Calculations on K₂SCl₆ (Fm-3m, #225) with GGA-PBEsol yield a unit-cell volume of 898.7 Å³, a number of formula units Z of 4 and a volume per atom of 24.96 Å³.
With GGA-PBE, we obtain for B2 HgMg a unit cell volume (2 atoms) of 42.94 Å³ and a volume per atom of 21.47 Å³.
With GGA-PBEsol, we obtain for MgWSe4 (P2/c) a volume of the conventional unit cell of 276.9 Å³ and a number of atoms in the cell of 12.
Calculations on GaZn₃Ni₃ (R-3m, #166) with r²SCAN yield a unit cell volume (hexagonal axes) of 271.3 Å³ and a number of atoms in the cell of 21.
With r2SCAN+rVV10, we obtain for CdRb₄Br₆ (R-3c, #167) a cell volume V (hexagonal axes, Z = 6) of 2340 Å³.
With GGA-PBEsol, we obtain for Ga₄YSr (F-43m, #216) a unit-cell volume of 486.2 Å³, a number of atoms in the cell of 24 and a volume per atom of 20.26 Å³.
Calculations on fcc iridium with GGA-PBE yield a cell volume (4 atoms) of 57.95 Å³ and a volume per atom of 14.49 Å³.
Calculations on Ca2AgAl7 (P-4m2) with OFR2 yield a volume of the unit cell of 204.3 Å³ and a number of formula units Z of 1.
With r²SCAN, we obtain for WNb₅Ca₄CsO₂₀ (P-1, #2) a volume of the conventional unit cell of 469.0 Å³ and a number of formula units Z of 1.
Calculations on Li₃NbO₄ (lithium orthoniobate) (P6₃mc, #186) with r²SCAN yield a cell volume V of 177.9 Å³ and a number of atoms in the cell of 16.
Calculations on BaSrTi₂O₆ (BST50) (P4/mmm, #123) with r²SCAN yield a unit-cell volume of 123.8 Å³ and a number of atoms in the cell of 10.
With PET-OMat-S (machine-learned potential), we obtain for Au₄SrCa (C2/m, #12) a unit-cell volume of 295.3 Å³, a number of formula units Z of 2 and a volume per atom of 24.61 Å³.